Crystal & Space group & System & Theory & Remark & Result \\
\hline
Zn2CrWO6 & P21/c & - & r2SCAN+U & - & bulk modulus K 217 GPa \\
KAgPo & P4/nmm & - & r²SCAN & - & lowest zone-centre optic mode frequency (negative when imaginary) 10.68 cm⁻¹ \\
Ru8GaGe2 & Immm & - & r²SCAN & - & cell volume per atom 14.0 Å³/atom \\
(11-20)-oriented Hf2WTiC4 surface & R3m & 4.7 Å thick film & GGA-PBEsol & - & E_surf 3.66 J/m2 \\
FrCdCl3 & P63/mmc & - & r²SCAN & - & cell volume per atom 31.6 Å³/atom \\
La3Cu4P4O2 & I4/mmm & - & r²SCAN & - & O quadrupolar coupling constant CQ (absolute value) 0.580 MHz; highest O NQR frequency 0.174 MHz \\
Sr7Sn3O2 & Cmmm & - & r²SCAN & the crystal is unstable & energy liberated by reaction with solid Al 0.96 eV per Al atom \\
TlHF2 & I4/mcm & - & r²SCAN & - & in-plane electron effective mass m*ab 0.42 mₑ; electron effective mass along c 0.66 mₑ \\
Mn2Pu3N6 & I4/mmm & - & r²SCAN & - & Mn spin moment magnitude (with SOC) 2.22 μB; Pu spin moment magnitude (with SOC) 3.76 μB; net spin magnetisation including spin-orbit coupling 1.29 μB per formula unit \\
Na3MnNp2Se6 & C2/m & - & HSE & - & computed band-gap energy 1.46 eV \\
hexagonal boron nitride & - & nitrogen–vacancy complex (N_{B}–V_{B}) & r²SCAN & N_B–v_B(+2) may not be converged; N_B(+2) may not be converged; v_B can rearrange into a lower defect & pair binding energy (energy released on pairing) for (N_{B}–V_{B})[+2] formed from N_{B}[+2] + V_{B}[0] 3.53 eV \\
PZT 75/25 & P1 & p-type conduction & HSE06 + spin-orbit coupling & - & S (600 K, doping 1e+18 cm⁻³) 651 μV/K; S (600 K, doping 1e+19 cm⁻³) 454 μV/K; S (600 K, doping 1e+20 cm⁻³) 261 μV/K; S (600 K, doping 1e+21 cm⁻³) 87 μV/K \\
FeAl2I8 & C2/m & - & r2SCAN+U+rVV10 & - & electron effective mass along an axis tilted 17 degrees from [10−1] 22 mₑ \\
Ti2Ga3 & P4/m & - & r²SCAN & - & bare conduction-electron plasma energy Ep 3.61 eV; smallest eigenvalue of the unscreened plasma frequency tensor 2.92 eV; lowest plasmon frequency 16.14 eV; solar-weighted absorptance of an optically thick sample 46 %; visible light transmission (VLT) through a 10 nm film 23 %; hyperbolic bandwidth 0.00 eV \\
Mg2ZnN2 & I4/mmm & - & r²SCAN & - & total (electronic + ionic) dielectric constant 12.4 \\
CuSO4 & C2/c & - & r²SCAN & - & average on-site IFC (Cu) 221 N/m; average on-site IFC (S) 1171 N/m; average on-site IFC (O) 368 N/m \\
Zr4Rh12P & Im-3m & - & r²SCAN & - & PDOS(EF) of zirconium 4d orbitals per eV per atom of Zr 0.35; PDOS(EF) of rhodium 4d orbitals per eV per atom of Rh 0.85; PDOS(EF) of phosphorus 3p orbitals per eV per atom of P 0.067 \\
TiNbCu2Ge4 & P4mm & - & r²SCAN & - & CIELAB lightness L* 79; a* coordinate in CIELAB color space 0.00; yellowness (b*) 1; colour coordinate C* (CIELAB) 1 \\
(310)-oriented La4ThSbTe4 surface & I4/m & - & r2SCAN+rVV10 & - & work function Φ 3.12 eV \\
CsErTe2 & R-3m & - & a thermal average over PBEsol's bands (fitted to HSE06's) & - & valence-band conductivity effective mass based on HSE06 bands 0.524 mₑ \\
PdPt4InGe & P4/mmm & - & r²SCAN & - & In quadrupolar coupling constant CQ (absolute value) 35.6 MHz; highest In NQR frequency 5.93 MHz; η of the EFG at Ge 0.00 \\
ferroelectric LN & - & under biaxial strain of -1% in the (11-20) plane & N12 & - & ΔE vs. the undeformed cell 1.979 meV/atom; mean in-plane stress σ∥ (positive = tensile) -2.555 GPa \\
SrAu2BiSb & P21/m & - & r2SCAN+rVV10 & - & interband part of Im ε(ω) at a photon energy of 0.5 eV 30; interband part of Im ε(ω) at a photon energy of 0.75 eV 25; interband part of Im ε(ω) at a photon energy of 1 eV 17; interband part of Im ε(ω) at a photon energy of 1.25 eV 14; interband part of Im ε(ω) at a photon energy of 1.5 eV 17; interband part of Im ε(ω) at a photon energy of 2 eV 18 \\
Ba2O5I & C2 & - & SevenNet-0 (machine-learned potential) & - & VRH shear modulus G 12.43 GPa; isotropic Young's modulus in the Voigt–Reuss–Hill (VRH) scheme 33.89 GPa; ν (Hill average) 0.364; isotropic aggregate VP 3.549 km s⁻¹; aggregate shear-wave velocity VS 1.643 km s⁻¹; Debye temperature from elastic constants 197.5 K \\
CaSiO2S & P4mm & - & AM05 & - & computed Eg^dir 1.347 eV \\
Rb3LaAc2S6 & C2/m & - & HSE & - & computed band-gap energy 3.64 eV \\
Ti3RuZn2 & P4/mmm & (101) surface, 8.8 Å film & DFT-LDA & - & work function Φ 4.03 eV \\
LaMgBi2 & P4/mmm & - & r2SCAN+rVV10 & - & electric field gradient Vzz at La -4.30 ×10²¹ V/m²; η of the EFG at La 0.00; La quadrupolar coupling constant CQ (absolute value) 21.4 MHz; highest La NQR frequency 4.59 MHz; electric field gradient Vzz at Mg 0.49 ×10²¹ V/m²; η of the EFG at Mg 0.00 \\
Mg4TaNbN6 & C2 & - & r²SCAN & - & lowest zone-centre optic mode frequency (negative when imaginary) 129.5 cm⁻¹; mean clamped-ion dielectric constant 5.815; orientationally averaged refractive index in the long-wavelength limit 2.411 \\
La6PtS5 & C2/m & - & r2SCAN+rVV10 & - & Drude plasma energy ħΩ_p 1.87 eV; root-mean-square Fermi velocity 2.91 ×10⁵ m/s; ρ0 × λ 43.1 ×10⁻¹⁶ Ω m²; minimum plasma frequency 1.74 eV; largest principal value of ωp 2.03 eV; ρλ product along the best axis 37.0 ×10⁻¹⁶ Ω m² \\
defect chalcopyrite zinc aluminum telluride & - & tellurium antisite on the zinc site & r2SCAN+rVV10 with HSE06 band edges & - & unpaired-spin count for q = +2 0.00; unpaired-spin count for q = +1 1; unpaired-spin count for q = 0 0.00; unpaired-spin count for q = -1 1; unpaired-spin count for q = -2 0.00 \\
Sr2LaNbN4 & Pmn21 & - & HSE & - & computed band-gap energy 2.71 eV \\